Calculated properties

Task: estimate the DFT-r2SCAN result for VRuAg2 (space group P4/nmm).
Answer: permittivity at 633 nm (ε1) -6.1 and permittivity at 633 nm (ε2) 24

Task: estimate the r2SCAN+rVV10 result for La4NiTe3 (space group Cmmm).
Answer: permittivity at 633 nm (ε1) 3.9 and permittivity at 633 nm (ε2) 7.6

Task: estimate the DFT-r2SCAN result for La2Rh3IrP4 (space group P-4m2).
Answer: permittivity at 633 nm (ε1) 2.9 and permittivity at 633 nm (ε2) 18

Task: estimate the DFT-r2SCAN result for MgPdPt4As (space group P4/mmm).
Answer: permittivity at 633 nm (ε1) 3.5 and permittivity at 633 nm (ε2) 33